First-principles data

Within hybrid DFT (HSE06), the neptunium gold germanide NpAu₂Ge₂ (space group I4/mmm) (remark: not the ground state; doubtful: the cells may be in different spin or electronic states, so their differences needn't come from the stated change) is found to have a unit-cell volume of 200.2 Å³ and a number of atoms in the cell of 10.
Within r2SCAN+U, the barium nickel platinum oxide Ba₂NiPtO₆ (space group P31m) is found to have a unit-cell volume (30 atoms) of 432.6 Å³ and a volume per atom of 14.42 Å³.
tetradymite-type Sb₂Te₂Se was studied in optB88-vdW, where its cell volume (hexagonal axes, 15 atoms) equals 475.8 Å³.
the osmium iridium boride Os₃IrB₄ (space group P6̄m2) was studied in DFT (PBEsol), where its unit cell volume (Z = 1) equals 82.32 Å³.
Rh₂VSn intermetallic (space group Fm3̄m) was studied in PET-OMat-S (machine-learned potential), where its volume of the conventional unit cell equals 250.0 Å³ and its number of formula units Z equals 4.
the manganese iodide MnI₂ (space group C2/m) was studied in DFT-LDA, where its volume of the conventional unit cell (Z = 2) equals 185.2 Å³.
Within DFT (PBEsol), CdMgAlGa₃O₈ (space group R3m) is found to have a unit cell volume (hexagonal axes, 42 atoms) of 450.1 Å³.
anatase TiO₂ was studied in PET-OMAD-S (machine-learned potential), where its unit cell volume equals 135.5 Å³, its number of formula units Z equals 4 and its volume per atom equals 11.29 Å³.
Within DFT (PBE), Yb2NiPb (space group Amm2) is found to have a unit cell volume (8 atoms) of 205.2 Å³ and a volume per atom of 25.65 Å³.
NaPr₂(SO₄)₂F₃ (space group C2/c) was studied in DFT (r2SCAN), where its volume of the unit cell equals 805.8 Å³ and its number of atoms in the cell equals 64.
Within DFT-LDA, BaCa₂PAs (space group P4mm) is found to have a unit cell volume of 169.0 Å³ and a number of atoms in the cell of 5.
GaSc₂BN₄ (space group P3m1) was studied in DFT (PBEsol), where its volume of the conventional unit cell equals 91.60 Å³, its number of formula units Z equals 1 and its volume per atom equals 11.45 Å³.
Within PBE+D3(BJ), Sn₂S₃Se (space group P3m1) is found to have a unit cell volume of 139.9 Å³, a number of formula units Z of 1 and a volume per atom of 23.32 Å³.
Within DFT (PBEsol), MoCo intermetallic (space group Pnma) is found to have a volume of the unit cell (8 atoms) of 100.5 Å³ and a volume per atom of 12.56 Å³.
Within SevenNet-l3i5 (machine-learned potential), MgIr2Sn2 (space group Pmmn) is found to have a unit cell volume (Z = 2) of 193.4 Å³.
Mg2V2O7 (space group C2/m) was studied in SevenNet-0 (machine-learned potential), where its conventional cell volume (Z = 2) equals 277.5 Å³ and its volume per atom equals 12.61 Å³.
Within PET-MAD-S 1.6 (machine-learned potential), TaRu₃Al₂ intermetallic (space group P4/mmm) is found to have a cell volume (6 atoms) of 85.22 Å³.
Within DFT (PBEsol), Ta10VMo (space group I4/mmm) is found to have a cell volume V (24 atoms) of 410.4 Å³ and a volume per atom of 17.10 Å³.
Within rev-vdW-DF2, the molybdenum hydride MoH₆ (space group Im3̄m) is found to have a volume of the unit cell (Z = 2) of 96.18 Å³ and a volume per atom of 6.870 Å³.
Cm6NiSi2 (space group P-62m) was studied in DFT (r2SCAN), where its cell volume (9 atoms) equals 226.3 Å³ and its volume per atom equals 25.14 Å³.
Ca2SI2 (space group R-3m) was studied in r2SCAN+rVV10, where its unit cell volume (hexagonal axes, 15 atoms) equals 482.1 Å³.
Within DFT (PBEsol), MgPd₂Al intermetallic (space group P4/mmm) is found to have a unit cell volume of 59.46 Å³ and a number of formula units Z of 1.
Within optB86b-vdW, RhSn2 (space group I4/mcm) is found to have a volume of the unit cell (Z = 4) of 237.8 Å³.
Within DFT (r2SCAN), MgHg₃S₂Se₂ (space group R3m) is found to have a cell volume V (hexagonal axes) of 645.7 Å³, a number of formula units Z of 3 and a volume per atom of 26.91 Å³.